Simulation summary

GaNbO$_{4}$ (Pnc2, #30), hole carriers / r2SCAN with spin–orbit coupling / Seebeck coefficient S at T = 900 K and doping concentration 1e+18 cm⁻³: 792 uV/K / Seebeck coefficient S at T = 900 K and doping concentration 1e+19 cm⁻³: 594 uV/K / Seebeck coefficient S at T = 900 K and doping concentration 1e+20 cm⁻³: 396 uV/K / Seebeck coefficient S at T = 900 K and doping concentration 1e+21 cm⁻³: 202 uV/K
Na(CH$_{4}$ON$_{2}$)Cl·H$_{2}$O (C2, #5), hole carriers / r2SCAN with spin–orbit coupling (remark: The holes are so heavy that they may hop rather than move in bands, which the calculation assumes) / Seebeck coefficient S at T = 900 K and doping concentration 1e+18 cm⁻³: 817 uV/K / Seebeck coefficient S at T = 900 K and doping concentration 1e+19 cm⁻³: 619 uV/K / Seebeck coefficient S at T = 900 K and doping concentration 1e+20 cm⁻³: 420 uV/K / Seebeck coefficient S at T = 900 K and doping concentration 1e+21 cm⁻³: 219 uV/K
Au$_{2}$P$_{3}$ (C2/m, #12), electron carriers / HSE06 with spin–orbit coupling / Seebeck coefficient S at T = 900 K and doping concentration 1e+18 cm⁻³: -15 uV/K / Seebeck coefficient S at T = 900 K and doping concentration 1e+19 cm⁻³: -31 uV/K / Seebeck coefficient S at T = 900 K and doping concentration 1e+20 cm⁻³: -74 uV/K
RuSbS (P2$_{1}$/c, #14), hole carriers / r2SCAN with spin–orbit coupling (remark: The undoped crystal's own electrons and holes change the coefficient by 10 μV/K or more up to 10¹⁹ per cm³ at 900 K, and the second set's often at heavier doping and lower temperature too. Those values hang on the gap, and on giving electrons and holes the same relaxation time. r2SCAN usually makes a gap too narrow. HSE06 gives these bands a gap of 1.49 eV) / Seebeck coefficient S at T = 900 K and doping concentration 1e+18 cm⁻³: 378 uV/K / Seebeck coefficient S at T = 900 K and doping concentration 1e+19 cm⁻³: 591 uV/K / Seebeck coefficient S at T = 900 K and doping concentration 1e+20 cm⁻³: 407 uV/K / Seebeck coefficient S at T = 900 K and doping concentration 1e+21 cm⁻³: 213 uV/K
InTe (R-3m), holes / r2SCAN with spin–orbit coupling (remark: The undoped crystal's own electrons and holes change the coefficient by 10 μV/K or more up to 10¹⁸ per cm³ at 600 K and up to 10¹⁹ at 900 K, and the second set's often at heavier doping and lower temperature too. Those values hang on the gap, and on giving electrons and holes the same relaxation time. r2SCAN usually makes a gap too narrow. HSE06 gives these bands a gap of 0.84 eV) / Seebeck coefficient S at T = 900 K and doping concentration 1e+18 cm⁻³: 78 uV/K / Seebeck coefficient S at T = 900 K and doping concentration 1e+19 cm⁻³: 296 uV/K / Seebeck coefficient S at T = 900 K and doping concentration 1e+20 cm⁻³: 147 uV/K
Ba$_{2}$Cu$_{2}$HfS$_{5}$ (C2/m, #12), electron carriers / HSE06 with spin–orbit coupling / Seebeck coefficient S at T = 900 K and doping concentration 1e+18 cm⁻³: -593 uV/K / Seebeck coefficient S at T = 900 K and doping concentration 1e+19 cm⁻³: -413 uV/K / Seebeck coefficient S at T = 900 K and doping concentration 1e+20 cm⁻³: -224 uV/K / Seebeck coefficient S at T = 900 K and doping concentration 1e+21 cm⁻³: -64 uV/K
BiF5 (I4/m), electrons / r2SCAN with spin–orbit coupling / Seebeck coefficient S at T = 900 K and doping concentration 1e+18 cm⁻³: -637 uV/K / Seebeck coefficient S at T = 900 K and doping concentration 1e+19 cm⁻³: -439 uV/K / Seebeck coefficient S at T = 900 K and doping concentration 1e+20 cm⁻³: -248 uV/K / Seebeck coefficient S at T = 900 K and doping concentration 1e+21 cm⁻³: -97 uV/K
C$_{10}$H$_{12}$CdN$_{4}$O$_{4}$ (P$\bar{1}$, #2), electron carriers / r2SCAN with spin–orbit coupling / Seebeck coefficient S at T = 900 K and doping concentration 1e+18 cm⁻³: -749 uV/K / Seebeck coefficient S at T = 900 K and doping concentration 1e+19 cm⁻³: -550 uV/K / Seebeck coefficient S at T = 900 K and doping concentration 1e+20 cm⁻³: -352 uV/K / Seebeck coefficient S at T = 900 K and doping concentration 1e+21 cm⁻³: -149 uV/K